Calculations on BaSbSi (space group P-6m2) (on the lattice of BaGeSi) with rev-vdW-DF2 yield a D(E) averaged from about 0.2 eV below to about 0.2 eV above E_F of 0.528 states/eV per atom.